Computed values

[r²SCAN] MgHfRuIr (space group F-43m): N_5d(E_F) of Hf in states/(eV·Hf atom) = 0.60, N_4d(E_F) of Ru in states/(eV·Ru atom) = 0.67, N_5d(E_F) of Ir in states/(eV·Ir atom) = 0.34
[r²SCAN] Rh4PdAl5 (space group P4/mmm): volume = 13.4 Å3/atom
[r2SCAN+rVV10] Tl5GaBr6 (space group C2/m): V_zz(Ga) = 0.68 ×10²¹ V/m², (V_xx − V_yy)/V_zz at the Ga site = 0.04, Ga quadrupolar coupling constant C_Q (absolute value) = 2.82 MHz, highest ν_NQR(Ga) = 1.41 MHz
[LDA] In2Sb2S3Te3 (space group Pm), 2D slab, 2 layers (remark: doubtful): work function φ = 5.36 eV
[r2SCAN with HSE06 band edges] Sc3Si5 contact to CdSe(000-1) (remark: this method failed a lab check: a barrier's change between two contacts on one III–V crystal; this method failed a lab check: a barrier's change between two nitrides or other such compounds on Si or Ge): electron barrier height = -0.350 eV, hole barrier height = 1.77 eV
[r²SCAN] AlZnTi4O2 (space group P-6m2): V_zz(Zn) = -8.80 ×10²¹ V/m², (V_xx − V_yy)/V_zz at the Zn site = 0.00, Zn quadrupolar coupling constant C_Q (absolute value) = 26.0 MHz, highest ν_NQR(Zn) = 7.79 MHz, V_zz(Al) = -3.75 ×10²¹ V/m², (V_xx − V_yy)/V_zz at the Al site = 0.00
[SevenNet-l3i5 (machine-learned potential)] SnPt3Ca2 (space group R-3m): lowest zone-center optical phonon frequency (negative if imaginary) = 43.66 cm-1
[r2SCAN+U and HSE06] MnNiF6 (space group R-3): electronic part of the relative permittivity (ε_el) = 2.92, ionic dielectric constant = 2.59, optical refractive index = 1.71, birefringence = 0.033, below-gap reflectance = 0.069, α_el = 8.55 Å³ per formula unit
[r²SCAN] disilicon dinitride oxide (space group Cmc21), H–N complex (H_i–N_O): (+/0) defect level above the top of the valence band = -1.22 eV, (0/2-) defect level above the top of the valence band = 4.79 eV
[rSCAN] AsNbO4 (space group Pc), neutral As on the Nb site (As_Nb), 24-atom cell, from the pure elements (remark: doubtful: it includes the strain energy of another functional's geometry): ΔE_f = 6.03 eV
[r2SCAN+rVV10] InNa2CsBr6 (space group R3): calculated energy band gap = 3.08 eV
[r²SCAN] YIr2Si2 (space group P4/nmm), neutral Si vacancy, site 2b at 0.75 0.25 0.5, Si-rich: ΔE_f without atomic relaxation = 2.26 eV, change in total magnetic moment = 0.0 μB
[r2SCAN+rVV10 shifted to the HSE06 gap] ZrCaLi2Cl8 (space group P-1): long-wavelength limit of the optical refractive index n_∞ = 1.76, electronic part of the relative permittivity (ε_el) = 3.11, refractive index at 589 nm = 1.80, double refraction at long wavelengths = 0.057, birefringence Δn at 589 nm = 0.067, Abbe number = 29
[HSE] Y4BaSi5O17 (space group P21/m): electronic part of the relative permittivity (ε_el) = 2.94, optical refractive index = 1.72, birefringence = 0.027, below-gap reflectance = 0.069, α_el = 33.9 Å³ per formula unit
[GGA-PBEsol] In2IrLa (space group Cmcm): net magnetization = 0.00 μB per atom
[r2SCAN+U] OsTiScO6 (space group P42nm): B_0 = 226 GPa
[r²SCAN] MgNbRu2 (space group P4/mmm): B_0 = 176 GPa
[optB88-vdW] AuSbS2 (space group Pnma) (remark: without LO-TO splitting): maximum zone-center phonon frequency (no LO-TO splitting) = 306 cm-1
[r2SCAN+rVV10] Zr2NpK3Te6 (space group P-1): density of states at the Fermi level with spin-orbit coupling = 0.29 per eV per atom
[r²SCAN] calcium uranate (space group Cmmm): B_0 = 115 GPa
[GGA-PBEsol] SnZn2AuSr (space group I4mm): volume = 22.1 Å3/atom
[r2SCAN with HSE06's shift] amorphous Sb16Te70Se14 (remark: a learned potential made the glass): refractive index at 1550 nm = 4.652
[r²SCAN] Mo2Cu2O5 (space group Pmma): crystal density = 5.82 g/cm³, formation energy with respect to competing phases = 85 meV per atom, atomisation energy per atom = 5.25 eV/atom, N(E_F) = 0.32 per eV per atom
[GGA-PBEsol] MoV5C4 (space group P4/m): c33 = 521.4 GPa, c44 = 178.4 GPa, Poisson's ratio (Hill) = 0.262, polycrystalline longitudinal sound velocity = 8.829 km s⁻¹, transverse sound velocity v_t of the polycrystalline aggregate = 5.015 km s⁻¹, θ_D from the mean sound velocity = 786.9 K